Simulation summary

1. Tl2HgSiTe4 (space group I-42m): r2SCAN+rVV10 magnetization M 0.00 μB per atom
2. Ba₂MnPt₄Ga₃ (space group P4̄m2, No. 115): r2SCAN free-carrier plasma frequency 3.68 eV, vF,rms 5.15 ×10⁵ m/s, λ × ρ0 20.0 ×10⁻¹⁶ Ω m², smallest intraband plasma frequency 3.01 eV, highest plasma frequency ωp in any direction 3.97 eV, ρλ along the most favorable axis 17.5 ×10⁻¹⁶ Ω m²
3. AgGaTe2 (space group I-42d): AM05 a-axis length 6.296 Å, c-axis lattice parameter 12.167 Å [observed: a = 6.301, c = 11.96 Å (chalcopyrite, 298 K)]
4. Be₃Zn₃Te₄Se₂ (space group P1, No. 1): PBEsol (remark: doubtful: it relaxed to a cell whose proportions differ from the given one's by over 8%) compression modulus 59 GPa
5. SrRh6As4 (space group P-6m2): r2SCAN average Sr Bader charge 1.36 e, average Rh Bader charge -0.18 e, average As Bader charge -0.07 e
6. TaV₃Si₂C₂ (space group P3m1, No. 156): HSE06 density of states within about 0.2 eV of the Fermi energy 0.239 states/eV per atom
7. TaWB(130) surface (space group Cmcm, No. 63): r2SCAN surface formation energy 4.04 J m⁻²
8. skutterudite RhP₃(211) surface, terminated by half a plane of Rh over P: r2SCAN mean surface energy γ 1.62 J m⁻², isotropic part of the mean tensile surface stress 0.4 N/m
9. zinc blende InAs (space group F4̄3m, No. 216): HSE06 calculated largest energy gap near the Fermi level 0.372 eV, calculated energy gap between occupied and unoccupied states 0.372 eV [observed: band gap = 0.36 eV (sphalerite, at Γ)]
10. ScVO₂(SeO₃)₂ (space group P2₁/c, No. 14), vanadium interstitial, under the most favorable growth conditions for the defect: r2SCAN with HSE06 band edges defect formation energy at mid-gap 3.68 eV
11. CuMgBeInTe₄ (space group I4̄, No. 82): DD-RSH-CAM calculated fundamental gap at the DD-RSH-CAM level 2.31 eV
12. MoCu (space group R-3m): PBEsol density of states within about 0.2 eV of the Fermi energy 0.724 states/eV per atom, mean Fermi velocity ⟨vF⟩ 5.840 10⁵ m/s, relative energy vs. the Pmma polymorph 107.2 meV atom⁻¹